First-principles data

DFT (r2SCAN) gives AgB4O6F [C2] a C11 of 139 GPa, a C12 of 45.0 GPa, a C13 of 13.4 GPa, a C22 of 167 GPa, a C23 of 12.1 GPa and a C33 of 31.8 GPa. DFT (r2SCAN) gives AlAgCsF$_{6}$ [#62] a C11 of 70.6 GPa, a C12 of 22.7 GPa, a C13 of 32.2 GPa, a C22 of 101 GPa, a C23 of 33.2 GPa and a C33 of 69.1 GPa.